Task: estimate the r2SCAN result for intermetallic CaAu4Cd2 [I4/mmm, tetragonal].
Answer: plasma energy ħω_p 5.6 eV, Fermi-surface rms of the electron group velocity 0.92 ×10⁶ m/s, logarithmic moment ωln of the Eliashberg function 7.8 meV, λ-weighted rms phonon frequency √⟨ω²⟩ 10 meV, electron-phonon coupling constant λ times mean square phonon energy 35 meV² and phonon energy at which the cumulative electron-phonon coupling λ(ω) reaches half its total 7.1 meV

Q: What does r2SCAN give for intermetallic NbMoNi6 [Pmm2, orthorhombic]?
A: The plasma frequency along the a axis is 2.6 eV, the b-axis plasma energy is 4.3 eV and the c-axis plasma frequency is 2.1 eV.

Task: estimate the r2SCAN result for Sc4RuZnGa2 [R-3m].
Answer: plasma energy ħω_p 2.9 eV, Fermi-surface rms of the electron group velocity 0.37 ×10⁶ m/s, N(EF) for both spins 0.43 per eV per atom, electron–phonon mass-enhancement parameter λ 0.26, λtr 0.28 and phonon energy ħω where cumulative λtr(ω) reaches λtr/2 14 meV

Task: estimate the r2SCAN result for LaAuAl3 [I4mm].
Answer: plasma energy ħω_p 4.2 eV, Fermi-surface rms of the electron group velocity 0.76 ×10⁶ m/s, N(EF) for both spins 0.24 per eV per atom, electron–phonon mass-enhancement parameter λ 0.22, λtr 0.22 and phonon energy ħω where cumulative λtr(ω) reaches λtr/2 14 meV

Task: estimate the r2SCAN result for intermetallic Sc2CoNiAl [Imm2, orthorhombic].
Answer: plasma frequency along the a axis 5.8 eV, b-axis plasma energy 3.7 eV and c-axis plasma frequency 2.8 eV

Q: What does PBEsol + SOC give for Bi2SbTe [R-3m, rhombohedral]?
A: The plasma frequency along the a axis is 6.8 eV and the c-axis plasma frequency is 7.1 eV.

Task: estimate the r2SCAN result for intermetallic ScMo [P4/nmm, tetragonal].
Answer: plasma energy ħω_p 3.9 eV, Fermi-surface rms of the electron group velocity 0.41 ×10⁶ m/s, N(EF) for both spins 0.65 per eV per atom, electron–phonon mass-enhancement parameter λ 0.26, λtr 0.25 and phonon energy ħω where cumulative λtr(ω) reaches λtr/2 22 meV